Within HSE06 with spin–orbit coupling, hole carriers in Cu2O4ScY in P-3m1 is found to have a thermopower at 600 K for a doping level of 1e+18 cm⁻³ of 841 uV/K, a thermopower at 600 K for a doping level of 1e+19 cm⁻³ of 642 uV/K, a thermopower at 600 K for a doping level of 1e+20 cm⁻³ of 444 uV/K and a thermopower at 600 K for a doping level of 1e+21 cm⁻³ of 246 uV/K.
Within HSE, holes in half-Heusler ErAuSn in F-43m is found to have a thermopower at 600 K for a doping level of 1e+18 cm⁻³ of 13 uV/K, a thermopower at 600 K for a doping level of 1e+19 cm⁻³ of 108 uV/K, a thermopower at 600 K for a doping level of 1e+20 cm⁻³ of 180 uV/K and a thermopower at 600 K for a doping level of 1e+21 cm⁻³ of 54 uV/K.
Negative charge carriers (e⁻) in BaCa2O5Pd in Immm was studied in r²SCAN with spin–orbit coupling (remark: The undoped crystal's own electrons and holes change the coefficient by 10 μV/K or more up to 10²⁰ per cm³ at 300 K, up to 10²⁰ at 600 K and up to 10²⁰ at 900 K, and the second set's often at heavier doping and lower temperature too. Those values hang on the overlap, and on giving electrons and holes the same relaxation time. r2SCAN can close a real gap. HSE06 gives these bands a gap of 1.29 eV), where its thermopower at 600 K for a doping level of 1e+18 cm⁻³ equals -136 uV/K, its thermopower at 600 K for a doping level of 1e+19 cm⁻³ equals -138 uV/K, its thermopower at 600 K for a doping level of 1e+20 cm⁻³ equals -148 uV/K and its thermopower at 600 K for a doping level of 1e+21 cm⁻³ equals -73 uV/K.
Hole carriers in CdCu2S2Se2Sn in Fmm2 was studied in r²SCAN with spin–orbit coupling (remark: The undoped crystal's own electrons and holes change the coefficient by 10 μV/K or more up to 10¹⁸ per cm³ at 300 K, up to 10¹⁹ at 600 K and up to 10²⁰ at 900 K, and the second set's often at heavier doping and lower temperature too. Those values, of which some even have their sign reversed, hang on the gap, and on giving electrons and holes the same relaxation time. r2SCAN usually makes a gap too narrow. HSE06 gives these bands a gap of 0.82 eV), where its thermopower at 600 K for a doping level of 1e+18 cm⁻³ equals -97 uV/K, its thermopower at 600 K for a doping level of 1e+19 cm⁻³ equals 173 uV/K, its thermopower at 600 K for a doping level of 1e+20 cm⁻³ equals 291 uV/K and its thermopower at 600 K for a doping level of 1e+21 cm⁻³ equals 130 uV/K.
Negative charge carriers (e⁻) in Bi2Mg2Sr in P-3m1 was studied in r²SCAN with spin–orbit coupling (remark: The undoped crystal's own electrons and holes change the coefficient by 10 μV/K or more up to 10¹⁸ per cm³ at 600 K and up to 10¹⁹ at 900 K, and the second set's often at heavier doping and lower temperature too. Those values hang on the gap, and on giving electrons and holes the same relaxation time. r2SCAN usually makes a gap too narrow. HSE06 gives these bands a gap of 0.50 eV), where its thermopower at 600 K for a doping level of 1e+18 cm⁻³ equals -591 uV/K, its thermopower at 600 K for a doping level of 1e+19 cm⁻³ equals -412 uV/K, its thermopower at 600 K for a doping level of 1e+20 cm⁻³ equals -223 uV/K and its thermopower at 600 K for a doping level of 1e+21 cm⁻³ equals -73 uV/K.
Negative charge carriers (e⁻) in hafnium disulphide (HfS2) in R-3m was studied in HSE06 with spin–orbit coupling, where its thermopower at 600 K for a doping level of 1e+18 cm⁻³ equals -630 uV/K, its thermopower at 600 K for a doping level of 1e+19 cm⁻³ equals -433 uV/K, its thermopower at 600 K for a doping level of 1e+20 cm⁻³ equals -240 uV/K and its thermopower at 600 K for a doping level of 1e+21 cm⁻³ equals -86 uV/K.
Within r²SCAN with spin–orbit coupling, negative charge carriers (e⁻) in AuBaScSe3 in P21/m (remark: The undoped crystal's own electrons and holes change the coefficient by 10 μV/K or more up to 10¹⁹ per cm³ at 600 K and up to 10¹⁹ at 900 K, and the second set's often at heavier doping and lower temperature too. Those values hang on the gap, and on giving electrons and holes the same relaxation time. r2SCAN usually makes a gap too narrow. HSE06 gives these bands a gap of 0.87 eV) is found to have a thermopower at 600 K for a doping level of 1e+18 cm⁻³ of -198 uV/K, a thermopower at 600 K for a doping level of 1e+19 cm⁻³ of -332 uV/K, a thermopower at 600 K for a doping level of 1e+20 cm⁻³ of -156 uV/K and a thermopower at 600 K for a doping level of 1e+21 cm⁻³ of -38 uV/K.
Hole carriers in In4P4SZn in R3m was studied in r²SCAN with spin–orbit coupling (remark: The undoped crystal's own electrons and holes change the coefficient by 10 μV/K or more up to 10¹⁸ per cm³ at 900 K, and the second set's often at heavier doping and lower temperature too. Those values hang on the gap, and on giving electrons and holes the same relaxation time. r2SCAN usually makes a gap too narrow. HSE06 gives these bands a gap of 1.36 eV), where its thermopower at 600 K for a doping level of 1e+18 cm⁻³ equals 576 uV/K, its thermopower at 600 K for a doping level of 1e+19 cm⁻³ equals 380 uV/K, its thermopower at 600 K for a doping level of 1e+20 cm⁻³ equals 192 uV/K and its thermopower at 600 K for a doping level of 1e+21 cm⁻³ equals 52 uV/K.
Within r²SCAN with spin–orbit coupling, negative charge carriers (e⁻) in hexagonal dysprosium(III) hydroxide is found to have a thermopower at 600 K for a doping level of 1e+18 cm⁻³ of -513 uV/K, a thermopower at 600 K for a doping level of 1e+19 cm⁻³ of -317 uV/K, a thermopower at 600 K for a doping level of 1e+20 cm⁻³ of -139 uV/K and a thermopower at 600 K for a doping level of 1e+21 cm⁻³ of -37 uV/K.
Negative charge carriers (e⁻) in La3O6Y in R-3 was studied in HSE06 with spin–orbit coupling, where its thermopower at 600 K for a doping level of 1e+18 cm⁻³ equals -501 uV/K, its thermopower at 600 K for a doping level of 1e+19 cm⁻³ equals -305 uV/K and its thermopower at 600 K for a doping level of 1e+20 cm⁻³ equals -130 uV/K.
Within HSE06 with spin–orbit coupling, negative charge carriers (e⁻) in GaInSe2Te2Zn in C2 is found to have a thermopower at 600 K for a doping level of 1e+18 cm⁻³ of -443 uV/K, a thermopower at 600 K for a doping level of 1e+19 cm⁻³ of -250 uV/K and a thermopower at 600 K for a doping level of 1e+20 cm⁻³ of -95 uV/K.
Holes in Sr3O(CO4) in I4/mcm was studied in r²SCAN with spin–orbit coupling, where its thermopower at 600 K for a doping level of 1e+18 cm⁻³ equals 733 uV/K, its thermopower at 600 K for a doping level of 1e+19 cm⁻³ equals 535 uV/K, its thermopower at 600 K for a doping level of 1e+20 cm⁻³ equals 343 uV/K and its thermopower at 600 K for a doping level of 1e+21 cm⁻³ equals 182 uV/K.